DFT results

TlBiZn2Cl8 (space group R-3) by DFT-HSE06 -> calculated minimum direct band gap 4.47 eV, calculated band gap with SOC 3.44 eV, calculated minimum direct band gap with spin-orbit coupling 3.50 eV
ScMo2B6 (space group P6/mmm) by HSE12 -> stiffness matrix element C33 424.2 GPa, stiffness matrix element C44 214.9 GPa, VRH Poisson's ratio 0.204, longitudinal sound speed in the polycrystalline material 9.572 km s⁻¹, speed of sound (shear waves, polycrystal) 5.839 km s⁻¹, elastic Debye temperature θ_D 929.5 K
orthorhombic SrMg₁₀Zn₂ (space group Fmmm) by DFT-r2SCAN -> imaginary part of the dielectric constant due to interband transitions at 3 eV 5.1, imaginary part of the dielectric constant due to interband transitions at 5 eV 1.2
rock-salt PrN (space group Fm-3m), electrons by r2SCAN+SOC (remark: The undoped crystal's own electrons and holes change the coefficient by 10 μV/K or more up to 10¹⁹ per cm³ at 300 K, up to 10¹⁹ at 600 K and up to 10²⁰ at 900 K, and the second set's often at heavier doping and lower temperature too. Those values hang on the gap, and on giving electrons and holes the same relaxation time. r2SCAN usually makes a gap too narrow. In the DFT code and without spin-orbit coupling, HSE06 gives these bands a gap of 0.54 eV) -> peak thermoelectric power factor per relaxation time at 300 K 6.2 ×10¹⁰ W/(m K² s), peak thermoelectric power factor per relaxation time at 600 K 18 ×10¹⁰ W/(m K² s), peak thermoelectric power factor per relaxation time at 900 K 34 ×10¹⁰ W/(m K² s)